According to r2SCAN meta-GGA, Cs2ReH9 (P-62m) has an E_hull of 0.0 meV atom⁻¹, a cohesion energy of 2.82 eV atom⁻¹, a mass density of 4.03 g/cm^3 and a SOC-corrected formation energy of -0.319 eV atom⁻¹.

At the r2SCAN+rVV10 level, Gd6IrI10 (P-1) shows an E_hull of 0.0 meV atom⁻¹, a cohesion energy of 4.28 eV atom⁻¹, a mass density of 6.25 g/cm^3 and a SOC-corrected formation energy of -1.452 eV atom⁻¹.

At the r2SCAN+U level, MnGeO3 (C2/c) shows an E_hull of 0.0 meV atom⁻¹ and a mass density of 4.89 g/cm^3. In the lab, MnGeO3 (orthopyroxene (enstatite type), Pbca) shows a density of 4.777 g/cm³ (X-ray lattice constants).

At the r2SCAN meta-GGA level, KAcCr2O8 (P-3m1) shows an E_hull of 30 meV atom⁻¹, a cohesion energy of 5.22 eV atom⁻¹, a mass density of 3.55 g/cm^3 and a SOC-corrected formation energy of -2.375 eV atom⁻¹.